| Formula | Space group | Method | Result |
|---|---|---|---|
| CeCl6CsLi2 | R-3 | r2SCAN+U | VB1–VB2 splitting in the spin channel of the VBM 2.27 eV; energy spacing ΔE between the α- and β-spin valence-band tops 2.25 eV |
| MoO4Ta | Cmmm | r2SCAN+U | VB1–VB2 splitting in the spin channel of the VBM 0.17 eV |